Computed values

At the PET-OMAD-S (machine-learned potential) level, Au$_3$NbSeTe$_3$ in R3m, no. 160 shows a minimum optical phonon frequency ω$_{min}$ at the Γ point (imaginary modes negative) of 33.13 cm⁻¹.
According to r²SCAN+rVV10 shifted to the HSE06 gap, BaCaSb$_2$Sn in Cmc2$_1$, no. 36 has a calculated absorption edge offset above E$_g$ of 0.02 eV, a direct absorption edge (α = 10 μm⁻¹) of 0.98 eV, a direct optical absorption coefficient α at λ = 589 nm of 42 per μm and an ideal solar conversion efficiency of a 0.5 micron thick PV cell without phonon-assisted absorption of 6.4 %.
At the r²SCAN+rVV10 level, CsLiSe$_3$U in Cmcm, no. 63 shows a convex hull distance ΔE$_{hull}$ of 0.0 meV/atom, a cohesive energy (E$_{coh}$) of 4.35 eV per atom, a ρ of 5.69 g cm⁻³ and a ΔH$_f$ (incl. SOC) of -1.598 eV per atom.
At the DFT (r2SCAN) level, Hf4FeRu3 in Pmmm shows a ρλ along the worst axis of 25.2 ×10⁻¹⁶ Ω m².